Simulation summary

Compound & Symmetry & Theory & Result \\
\hline
Mg3Sb2 & #164 & r2SCAN+D3(BJ) & unit cell volume (Z = 1) 128.0 Å³ \\
RbNbBr6 & #82 & r2SCAN+rVV10 & unit cell volume (16 atoms) 553.6 Å³; volume per atom 34.60 Å³ \\